First-principles data

[HSE06] monoclinic K3VO3S (P21/m), point defect F_S: transition level ε(0/+1) measured from the VBM = 2.90 eV, transition level ε(0/+1) measured down from the CBM = 1.44 eV, transition level ε(-1/0) measured from the VBM = 4.08 eV
[r²SCAN] tetragonal Ti5Mn3 (P4/mmm): volume-normalised absorption cross-section of a small spherical particle in water over 400–700 nm = 9.2 μm²/μm³, volume-normalised absorption cross-section of a small spherical particle in water over 700–1350 nm = 4.0 μm²/μm³
[r²SCAN] BaIn2Sn9 (R-3m): closest Sn–Sn contact distance = 3.04 angstrom, nearest-neighbour bond length d(In–Sn) = 3.49 angstrom, nearest-neighbour bond length d(Ba–Sn) = 3.85 angstrom
[r²SCAN] monoclinic LaP5 (P21/m): static dielectric constant = 15
[r²SCAN] Ba2Ni4Ga3Ge (P-4m2): Ga 4p electron count per atom (filled states) = 2.5, normalized first moment of the occupied Ga 4p projected density of states about E_F = -2.45 eV, Ge 4s electron count per atom (filled states) = 1.5, normalized first moment of the occupied Ge 4s projected density of states about E_F = -8.58 eV, Ge 4p electron count per atom (filled states) = 3.1, normalized first moment of the occupied Ge 4p projected density of states about E_F = -3.09 eV
[r²SCAN+rVV10] BaLa2Se4 (I-42d): modulus of rigidity = 31.5 GPa, E = 80.1 GPa, lateral contraction ratio ν = 0.27, density ρ = 6.13 g/cc, bulk modulus of elasticity = 58.4 GPa, elastic anisotropy index Aᵁ = 0.29
[r²SCAN] tetragonal LaMg6Al2 (P4/mmm) (remark: doubtful): density of states N(E) averaged over approximately E_F ± 0.2 eV = 0.340 states/eV per atom
[r²SCAN] cubic Mn2AuSe4 (Fd-3m): B_0 = 71 GPa